Calculations on Ag2 Ge1 In2 Se6 in #9 with r2SCAN+rVV10 yield a net moment per formula unit of 0.00 μB. Calculations on C18 Nb13 Yb6 in #166 with r2SCAN meta-GGA yield a total magnetic moment per formula unit of 0.00 μB. With r2SCAN meta-GGA, we obtain for Ba2 H1 Mn2 P3 in #63 a total spin moment of 0.00 μB per formula unit. Calculations on As1 Co6 W6 in #166 with r2SCAN meta-GGA yield a total spin moment per formula unit of 0.00 μB. With r2SCAN meta-GGA, we obtain for Zr2Pd in I4/mcm a net magnetic moment of 0.00 μB/formula unit. Calculations on Au2 Bi1 La2 in #127 with DFT (PBE) yield a net magnetic moment of 0.00 μB per formula unit. With DFT (PBEsol), we obtain for CoPd3S in R-3c a total moment μ_tot of 1.6 μB per formula unit. With DFT (PBE), we obtain for B4 Co1 Cr5 in #83 a net magnetic moment of 1.27 μB/formula unit. With r2SCAN meta-GGA, we obtain for As1 Ir1 O4 in #109 a magnetic moment per formula unit of 0.00 μB. With r2SCAN meta-GGA, we obtain for La6 Pd7 Se3 in #123 a total magnetic moment of 0.00 μB per formula unit. With N12, we obtain for As2 Cr1 Hf1 in #164 a net moment of 0.00 μB/formula unit. Calculations on K1 Sb1 Zn1 in #194 with r2SCAN+rVV10 yield a magnetic moment of 0.00 μB/formula unit. With r2SCAN meta-GGA, we obtain for Lu1 Mg2 in #227 a total magnetic moment of 0.00 μB/formula unit. Calculations on Al1 Ba1 Ca2 in #123 with r2SCAN meta-GGA yield a magnetic moment of 0.00 μB per formula unit. Calculations on MgScCo3Ni in R3m with DFT-LDA yield a net moment of 3.18 μB/formula unit. With DFT-LDA, we obtain for B1 NpS (remark: another spin order may be lower) a net magnetic moment of 3.65 μB/formula unit. Calculations on As2 Cu3 O8 in #2 with HSE06 hybrid DFT (remark: not the ground state) yield a total magnetic moment per formula unit of 3.00 μB. Calculations on B4 Cr1 Gd1 in #55 with r2SCAN meta-GGA yield a net magnetic moment of 0.00 μB/formula unit. Calculations on BaNd2In2O7 in P42/mnm with HSE06 hybrid DFT (remark: 4f moments left out) yield a magnetic moment of 0.00 μB per formula unit. With PW91, we obtain for Fe1 H1 Se2 in #2 a total spin moment per formula unit of 0.00 μB. Calculations on Co1 Ir1 Sc2 in #141 with r2SCAN meta-GGA yield a magnetic moment of 0.33 μB per formula unit. Calculations on O4 Se1 Sn2 in #10 with r2SCAN+rVV10 yield a total spin moment of 0.00 μB per formula unit. With DFT (PBE), we obtain for O5 W1 Zr1 in #63 a magnetic moment per formula unit of 0.00 μB. With r2SCAN meta-GGA, we obtain for Fe3 Pd5 in #123 a magnetic moment of 11.10 μB per formula unit. With r2SCAN meta-GGA, we obtain for Ba1 O2 Sn1 in #15 a magnetic moment of 0.00 μB per formula unit. With r2SCANh, we obtain for Ag13 Ga7 I1 In7 O28 in #143 a magnetic moment of 0.00 μB/formula unit. Calculations on S6 Se2 Ta4 Ti1 in #194 with r2SCAN+rVV10 yield a total moment μ_tot of 0.00 μB per formula unit. Calculations on Ca5Lu4O11 in C2/m with r2SCAN meta-GGA yield a total moment μ_tot of 0.00 μB per formula unit. Calculations on Ca14CdZnO16 in P4/mmm with HSE06 hybrid DFT yield a magnetic moment per formula unit of 0.00 μB. With DFT (PBEsol), we obtain for YFe2SiC in Cmcm a total spin moment of 0.00 μB/formula unit. Calculations on Cu1 Mn1 Ni1 O4 in #63 with PBE+U (remark: another spin order may be lower) yield a net moment per formula unit of 4.00 μB. With HSE06 hybrid DFT, we obtain for Ag16 Al7 B8 O32 Y1 in #82 a total spin moment per formula unit of 0.00 μB.